According to revTPSS, rhombohedral RbSe2Tb (R-3m) has a unit cell volume (hexagonal axes, Z = 3) of 369.5 Å³.

At the HSE03 level, tetragonal AlCo4Ga5Ir2 (I4/mmm) (remark: doubtful) shows a unit cell volume (24 atoms) of 306.2 Å³.

At the r²SCAN+D3(BJ) level, Hf2O7Sm2 pyrochlore shows a unit cell volume (88 atoms) of 1175 Å³.

According to SevenNet-l3i5+D3(BJ) (machine-learned potential), monoclinic BiSb3Se2Te4 (Cm) has a unit cell volume of 602.8 Å³ and a number of formula units Z of 2.